With DFT-r2SCAN, we obtain for copper rhodium fluoride (Cu2RhF6) (Pnnm) a K/G of 2.61, a longitudinal sound velocity of 3.80 km s⁻¹, a transverse wave speed c_T of 1.91 km s⁻¹, a mean acoustic wave velocity of 2.15 km s⁻¹, a Debye temperature of 273 K and a κ_ph,min of 0.78 W/mK.
With r2SCAN+U, we obtain for calcium chromium fluoride (Ca2CrF6) (P21/c) a K/G of 2.80, a longitudinal sound velocity of 4.54 km s⁻¹, a transverse wave speed c_T of 2.23 km s⁻¹, a mean acoustic wave velocity of 2.51 km s⁻¹, a Debye temperature of 294 K and a κ_ph,min of 0.78 W/mK.
With DFT-r2SCAN, we obtain for the Rh-Pt-Bi compound Rh3PtBi4 (P2/m) (remark: metallic, and in good metals electrons carry most of the heat) a K/G of 3.01, a longitudinal sound velocity of 3.71 km s⁻¹, a transverse wave speed c_T of 1.78 km s⁻¹, a mean acoustic wave velocity of 2.00 km s⁻¹, a Debye temperature of 214 K and a κ_ph,min of 0.52 W/mK.
Calculations on the Ca-Au-In-Ga compound CaAu4InGa2 (R-3m) with DFT-r2SCAN (remark: metallic, and in good metals electrons carry most of the heat) yield a K/G of 3.99, a longitudinal sound velocity of 2.98 km s⁻¹, a transverse wave speed c_T of 1.29 km s⁻¹, a mean acoustic wave velocity of 1.46 km s⁻¹, a Debye temperature of 159 K and a κ_ph,min of 0.41 W/mK.
Calculations on hafnium titanium palladium arsenide (Hf2TiPd4As4) (Pm) with DFT-r2SCAN (remark: metallic, and in good metals electrons carry most of the heat) yield a K/G of 2.57, a longitudinal sound velocity of 4.64 km s⁻¹, a transverse wave speed c_T of 2.35 km s⁻¹, a mean acoustic wave velocity of 2.63 km s⁻¹, a Debye temperature of 302 K and a κ_ph,min of 0.77 W/mK.
Calculations on ScPtGaAl (Amm2) with DFT-r2SCAN (remark: metallic, and in good metals electrons carry most of the heat) yield a K/G of 2.05, a longitudinal sound velocity of 5.05 km s⁻¹, a transverse wave speed c_T of 2.74 km s⁻¹, a mean acoustic wave velocity of 3.06 km s⁻¹, a Debye temperature of 354 K and a κ_ph,min of 0.88 W/mK.
Calculations on Ba2Ge (Pnma) with DFT-r2SCAN yield a K/G of 1.90, a longitudinal sound velocity of 2.86 km s⁻¹, a transverse wave speed c_T of 1.59 km s⁻¹, a mean acoustic wave velocity of 1.77 km s⁻¹, a Debye temperature of 156 K and a κ_ph,min of 0.29 W/mK.
Calculations on Ta3GaN (Cmcm) with DFT-r2SCAN (remark: metallic, and in good metals electrons carry most of the heat) yield a K/G of 2.28, a longitudinal sound velocity of 5.17 km s⁻¹, a transverse wave speed c_T of 2.72 km s⁻¹, a mean acoustic wave velocity of 3.04 km s⁻¹, a Debye temperature of 373 K and a κ_ph,min of 1.0 W/mK.
Calculations on C4H10CdCl4F6N2 (C2/c) with r2SCAN+rVV10 yield a K/G of 2.24, a longitudinal sound velocity of 3.36 km s⁻¹, a transverse wave speed c_T of 1.77 km s⁻¹, a mean acoustic wave velocity of 1.98 km s⁻¹, a Debye temperature of 259 K and a κ_ph,min of 0.74 W/mK.
Calculations on the Ba-Mg-Ga compound BaMg2Ga (Cmcm) with DFT-r2SCAN (remark: metallic, and in good metals electrons carry most of the heat) yield a K/G of 1.39, a longitudinal sound velocity of 3.99 km s⁻¹, a transverse wave speed c_T of 2.42 km s⁻¹, a mean acoustic wave velocity of 2.68 km s⁻¹, a Debye temperature of 258 K and a κ_ph,min of 0.52 W/mK.
Calculations on the Mg-Ir-Ga compound MgIrGa4 (Pmma) with DFT-r2SCAN (remark: metallic, and in good metals electrons carry most of the heat) yield a K/G of 2.34, a longitudinal sound velocity of 4.37 km s⁻¹, a transverse wave speed c_T of 2.28 km s⁻¹, a mean acoustic wave velocity of 2.55 km s⁻¹, a Debye temperature of 294 K and a κ_ph,min of 0.75 W/mK.
Calculations on ordered CuIn0.5Al0.5Se2 (I-4) with DFT-r2SCAN yield a K/G of 2.47, a longitudinal sound velocity of 4.40 km s⁻¹, a transverse wave speed c_T of 2.25 km s⁻¹, a mean acoustic wave velocity of 2.53 km s⁻¹, a Debye temperature of 264 K and a κ_ph,min of 0.61 W/mK.
Calculations on calcium lanthanum yttrium telluride (Ca2LaYTe4) (P2/m) with r2SCAN+rVV10 (remark: metallic, and in good metals electrons carry most of the heat) yield a K/G of 1.78, a longitudinal sound velocity of 4.09 km s⁻¹, a transverse wave speed c_T of 2.32 km s⁻¹, a mean acoustic wave velocity of 2.58 km s⁻¹, a Debye temperature of 244 K and a κ_ph,min of 0.49 W/mK.
Calculations on La2Ir4CuSi3 (P-4m2) with DFT-r2SCAN (remark: metallic, and in good metals electrons carry most of the heat) yield a K/G of 2.96, a longitudinal sound velocity of 4.72 km s⁻¹, a transverse wave speed c_T of 2.28 km s⁻¹, a mean acoustic wave velocity of 2.56 km s⁻¹, a Debye temperature of 293 K and a κ_ph,min of 0.76 W/mK.
With DFT-r2SCAN, we obtain for PrRhO3 (Pnma) a K/G of 2.92, a longitudinal sound velocity of 6.07 km s⁻¹, a transverse wave speed c_T of 2.94 km s⁻¹, a mean acoustic wave velocity of 3.31 km s⁻¹, a Debye temperature of 426 K and a κ_ph,min of 1.2 W/mK.
Calculations on cesium cerium sulfide (Cs2CeS3) (Cmcm) with r2SCAN+rVV10 yield a K/G of 3.54, a longitudinal sound velocity of 2.82 km s⁻¹, a transverse wave speed c_T of 1.28 km s⁻¹, a mean acoustic wave velocity of 1.44 km s⁻¹, a Debye temperature of 129 K and a κ_ph,min of 0.27 W/mK.